First-principles data

## iridium diphosphide (IrP2) (P21/c), nitrogen on the phosphorus site (N_P), Wyckoff 4e, fractional coordinates (0.17, 0.12, 0.81), defect formation energy minimized over allowed chemical potentials
r²SCAN with HSE06 band edges results
formation energy at the VBM for charge state 0: 2.48 eV
formation energy at the VBM for charge state -1: 3.77 eV
formation energy at the VBM for charge state -2: 5.14 eV